DFT results

Formula & Symmetry & Functional & Result \\
\hline
GdRu$_{3}$ & Pm$\bar{3}$m & DFT (PBEsol) & conventional cell volume 63.60 Å³; number of atoms in the cell 4; volume per atom 15.90 Å³ \\
Nb2Ti2CN2 & Imm2 & optB88-vdW & unit cell volume 164.1 Å³; number of formula units Z 2; volume per atom 11.72 Å³ \\